First-principles data

r²SCAN+U gives MgCr2O6 (Amm2) an effective density of valence states at 300 K of 1e+21 per cm³, a distance to the next valence band of its spin of 0.02 eV and a distance to the valence top of the other spin of 0.37 eV.